[r²SCAN+rVV10] monoclinic Hg2TcI8 (C2/m): net magnetic moment μ = 0.00 Bohr magnetons per atom
[r²SCAN + spin-orbit coupling] tetragonal LiBaZr2F11 (I4/m), holes (remark: The holes are so heavy that they may hop rather than move in bands, which the calculation assumes): thermoelectric power (TEP) at 300 K with doping of 1e+18 per cubic centimetre = 730 uV/K, thermoelectric power (TEP) at 300 K with doping of 1e+19 per cubic centimetre = 532 uV/K, thermoelectric power (TEP) at 300 K with doping of 1e+20 per cubic centimetre = 333 uV/K, thermoelectric power (TEP) at 300 K with doping of 1e+21 per cubic centimetre = 129 uV/K